Calculated properties

When Sc$_2$Pt$_3$Al (R$\bar{3}$m) is calculated with r2SCAN, the energy above the convex hull is 62 meV atom⁻¹, the cohesive energy per atom is 6.00 eV per atom, the density of states at the Fermi level is 0.45 per eV per atom, the bare Sommerfeld coefficient is 6.36 mJ/(mol K²), the density is 11.5 g/cm³ and the formation energy per atom including spin-orbit coupling is -1.209 eV per atom.

We ran r2SCAN on LaB$_2$O$_4$Cl (P$\bar{1}$) and found that its C$_v$(50 K) is 26.4 J/(mol K), its C$_v$(100 K) is 64.0 J/(mol K), its C$_v$(200 K) is 104.0 J/(mol K), its C$_v$(298 K) is 128.0 J/(mol K), its C$_v$(600 K) is 167.2 J/(mol K) and its C$_v$(1000 K) is 185.6 J/(mol K).

When TiRhAs (F$\bar{4}$3m) is calculated with r2SCAN, the frequency of the lowest Γ-point optical mode (negative values denote imaginary frequencies) is 217.7 cm^-1, the mean linear thermal expansivity at 300 K is 7.060 ×10⁻⁶ K⁻¹, the average Grüneisen parameter at 300 K is 1.596, the heat capacity C$_p$ at 300 K is 69.36 J/(mol K) and the entropy at 298.15 K is 83.94 J/(mol K).

We ran r2SCAN on Tb$_3$SbO$_7$ (Cmcm) and found that its C$_v$(50 K) is 41 J/(mol K), its C$_v$(100 K) is 97 J/(mol K), its C$_v$(200 K) is 175 J/(mol K), its C$_v$(298 K) is 216 J/(mol K), its C$_v$(600 K) is 256 J/(mol K) and its C$_v$(1000 K) is 267 J/(mol K).